| Crystal | Symmetry | Functional | Calculated onset–gap separation (E_onset − E_gap) [eV] | Photon energy at which the direct absorption coefficient reaches 10 μm⁻¹ [eV] | Direct absorption coefficient at 589 nm [per μm] | Ideal solar conversion efficiency of a 0.5 micron thick PV cell without phonon-assisted absorption [%] |
|---|---|---|---|---|---|---|
| BiPoCl | P3m1, trigonal | r²SCAN+rVV10 shifted to the HSE06 gap | 0.32 | 2.23 | 6.9 | 25.9 |
| CaBaPBr | R3m, rhombohedral | r²SCAN+rVV10 shifted to the HSE06 gap | 0.16 | 2.57 | 0.00 | 16.3 |